ordered Ta0.5Nb0.5V2 in F-43m, No. 216 by OFR2 => unit cell volume 355.1 Å³, number of atoms in the cell 24
AgAuF4 in I4/mcm, No. 140 by r2SCAN meta-GGA => unit cell volume (24 atoms) 353.0 Å³, volume per atom 14.71 Å³
AuAl in P4/nmm, No. 129 by DFT (PBEsol) => conventional cell volume (4 atoms) 66.01 Å³, volume per atom 16.50 Å³
NbRuP in F-43m, No. 216 by r2SCAN meta-GGA => volume of the conventional unit cell (12 atoms) 197.0 Å³
YTi3(BO3)4 in R32, No. 155 by r2SCAN meta-GGA => volume of the unit cell (hexagonal axes) 618.6 Å³, number of formula units Z 3, volume per atom 10.31 Å³
BiSbTe3 in P2/m by PBE+D3(BJ) => unit cell volume (Z = 2) 329.6 Å³, volume per atom 32.96 Å³
CdTl2Cl2 in I4/mmm, No. 139 by r2SCAN meta-GGA => conventional cell volume 363.3 Å³, number of atoms in the cell 10, volume per atom 36.33 Å³
orthorhombic BaBi4Ti4O15 in Cmc21, No. 36 by r2SCAN meta-GGA => cell volume V 1254 Å³, number of atoms in the cell 96, volume per atom 13.06 Å³
C15 HfW2 in Fd-3m, No. 227 by DFT (PBEsol) => unit cell volume (24 atoms) 429.1 Å³
KIrSe2 in R3m, No. 160 by r2SCAN meta-GGA => unit cell volume (hexagonal axes) 277.7 Å³, number of atoms in the cell 12
Ba2EuAlO5 in P21, No. 4 by r2SCAN meta-GGA => unit cell volume (18 atoms) 294.1 Å³, volume per atom 16.34 Å³
CsNa2PO4 in I-42m, No. 121 by optB88-vdW => cell volume 251.0 Å³, number of formula units Z 2
B2 CsBr by LAK => cell volume V (Z = 1) 80.92 Å³
Zn6S3Te2Se in C2, No. 5 by AM05 => cell volume 556.5 Å³, number of formula units Z 2
BiSbSeTe2 in Cm, No. 8 by DFT (PBEsol) => unit cell volume 613.9 Å³, number of formula units Z 4, volume per atom 30.70 Å³
W8Se11S14 in P-3 by r²SCAN+rVV10 => volume of the conventional unit cell (33 atoms) 682.8 Å³